Simulation summary

Task: estimate the r²SCAN+rVV10 with HSE06 band edges result for Sb on Te's site in Te2SeO7 (Pmn21) (in equilibrium with the phases into which the crystal would decompose).
Answer: formation energy at the VBM for charge state +1 -0.60 eV and formation energy at the VBM for charge state -1 2.96 eV

Task: estimate the r²SCAN with HSE06 band edges result for a substitutional lithium impurity at the zinc site in cubic spinel ZnGa2O4 (growth conditions giving the lowest defect formation energy).
Answer: formation energy at the VBM for charge state +1 2.10 eV, formation energy at the VBM for charge state 0 2.17 eV and formation energy at the VBM for charge state -1 3.09 eV

Q: What does r²SCAN with HSE06 band edges give for P on Ga's site in CuPt-ordered Ga2AsP (R3m) (site 3a at 0 0 0, in the growth that favours it most)?
A: The formation energy at the VBM for charge state +2 is 0.53 eV, the formation energy at the VBM for charge state +1 is 1.38 eV, the formation energy at the VBM for charge state 0 is 2.40 eV, the formation energy at the VBM for charge state -1 is 4.10 eV, the formation energy at the VBM for charge state -2 is 6.16 eV and the formation energy at the VBM for charge state -3 is 8.22 eV.

Task: estimate the r²SCAN with HSE06 band edges result for a substitutional fluorine impurity at the oxygen site in monoclinic HfMo2O8 (No. 15) (at (0.09, 0.11, 0.58), Wyckoff 8f, defect E_form minimized over allowed chemical potentials) (remark: further charges may be stable).
Answer: formation energy at the VBM for charge state +1 -2.23 eV and formation energy at the VBM for charge state 0 1.22 eV

Task: estimate the r²SCAN with HSE06 band edges result for N on S's site in Ir2S3 (Pbcn) (site 4c at 0 0.55 0.25, in the growth that favours it most).
Answer: formation energy at the VBM for charge state +1 2.96 eV and formation energy at the VBM for charge state -1 3.81 eV

Q: What does r²SCAN with HSE06 band edges give for a substitutional nitrogen impurity at the oxygen site in beta-AgAlO2 (4a site at x = 0.12, y = 0.17, z = 0.44, in equilibrium with the competing phases the host would decompose into)?
A: The formation energy at the VBM for charge state +1 is 4.39 eV, the formation energy at the VBM for charge state 0 is 5.18 eV and the formation energy at the VBM for charge state -1 is 7.20 eV.

Q: What does r²SCAN+rVV10 with HSE06 band edges give for interstitial Cd in Cd3BeTe4 (P-43m) (in the growth that favours it most)?
A: The formation energy at the VBM for charge state +2 is -0.09 eV, the formation energy at the VBM for charge state +1 is 0.88 eV, the formation energy at the VBM for charge state 0 is 1.92 eV, the formation energy at the VBM for charge state -1 is 4.28 eV and the formation energy at the VBM for charge state -2 is 6.68 eV.

Task: estimate the r²SCAN with HSE06 band edges result for a vacant samarium site in Sm2Ti2O5S2 (No. 139) (growth conditions giving the lowest defect formation energy) (remark: further charges may be stable).
Answer: formation energy at the VBM for charge state +1 2.17 eV, formation energy at the VBM for charge state -1 4.19 eV and formation energy at the VBM for charge state -3 5.56 eV

Task: estimate the r²SCAN with HSE06 band edges result for a substitutional lead impurity at the bismuth site in Bi5O7(NO3) (No. 14) (4e site (0.3, 0.56, 0.41), in equilibrium with the decomposition products of the host).
Answer: formation energy at the VBM for charge state +2 -0.36 eV and formation energy at the VBM for charge state -1 1.96 eV

Task: estimate the r²SCAN+rVV10 with HSE06 band edges result for P on Se's site in CsAsSe2 (Pbca) (site 8c at 0.02 0.63 0.72, in the growth that favours it most) (remark: further charges may be stable).
Answer: formation energy at the VBM for charge state +1 1.64 eV, formation energy at the VBM for charge state 0 1.46 eV and formation energy at the VBM for charge state -1 2.40 eV

Task: estimate the r²SCAN with HSE06 band edges result for a substitutional tin impurity at the antimony site in SbP5O14 (No. 62) (growth conditions giving the lowest defect formation energy).
Answer: formation energy at the VBM for charge state +1 -1.11 eV, formation energy at the VBM for charge state 0 1.39 eV and formation energy at the VBM for charge state -1 4.16 eV

Task: estimate the r²SCAN with HSE06 band edges result for a vacant palladium site in BaDy2PdO5 (No. 127) (growth conditions giving the lowest defect formation energy) (remark: further charges may be stable).
Answer: formation energy at the VBM for charge state +2 2.01 eV, formation energy at the VBM for charge state 0 3.02 eV, formation energy at the VBM for charge state -1 3.80 eV and formation energy at the VBM for charge state -2 4.61 eV

Q: What does r²SCAN with HSE06 band edges give for a vanadium interstitial in columbite-type MgV2O6 (growth conditions giving the lowest defect formation energy) (remark: further charges may be stable)?
A: The formation energy at the VBM for charge state +5 is -9.12 eV, the formation energy at the VBM for charge state +4 is -7.07 eV, the formation energy at the VBM for charge state +3 is -4.63 eV, the formation energy at the VBM for charge state +2 is -2.27 eV, the formation energy at the VBM for charge state +1 is 0.25 eV and the formation energy at the VBM for charge state 0 is 2.77 eV.

Q: What does r²SCAN+rVV10 with HSE06 band edges give for F on O's site in C10H12CdN4O4 (P-1) (site 2i at 0.13 0.29 0.89, in equilibrium with the phases into which the crystal would decompose)?
A: The formation energy at the VBM for charge state +1 is -0.04 eV, the formation energy at the VBM for charge state 0 is 3.05 eV and the formation energy at the VBM for charge state -1 is 6.23 eV.

Q: What does r²SCAN+rVV10 with HSE06 band edges give for a vacant cadmium site in Cd2SeS (No. 115) (growth conditions giving the lowest defect formation energy)?
A: The formation energy at the VBM for charge state +4 is 2.31 eV, the formation energy at the VBM for charge state +2 is 1.56 eV, the formation energy at the VBM for charge state +1 is 2.50 eV, the formation energy at the VBM for charge state 0 is 2.31 eV, the formation energy at the VBM for charge state -1 is 2.78 eV and the formation energy at the VBM for charge state -2 is 3.90 eV.

Task: estimate the r²SCAN+rVV10 with HSE06 band edges result for a substitutional oxygen impurity at the nitrogen site in ThNBr (No. 129) (growth conditions giving the lowest defect formation energy) (remark: further charges may be stable).
Answer: formation energy at the VBM for charge state +1 -3.37 eV